LDA+U gives MgBaC2O6 [R-3] a cell volume V (hexagonal axes) of 346.5 Å³ and a number of atoms in the cell of 30. MS-PBEl predicts that V2CO [P63/mmc] has a cell volume V (Z = 2) of 73.90 Å³. OFR2 predicts that CaGe2S3 [P-3m1] has a unit cell volume of 123.2 Å³, a number of formula units Z of 1 and a volume per atom of 20.53 Å³. r2SCAN gives RhRuZrMg [P4/nmm] a unit-cell volume (8 atoms) of 129.3 Å³. r2SCAN+rVV10 gives PbY4Te3 [I4/mmm] a unit cell volume of 471.0 Å³ and a number of atoms in the cell of 16. WC gives K2SCl6 [Fm-3m] a unit cell volume of 908.0 Å³, a number of formula units Z of 4 and a volume per atom of 25.22 Å³. r2SCAN+U predicts that Cr2MnNiO6 [R3] has a unit cell volume (hexagonal axes) of 288.0 Å³ and a number of atoms in the cell of 30. r2SCAN gives Pb2Pt4Ca [I4/mcm] a cell volume of 586.3 Å³ and a number of formula units Z of 4.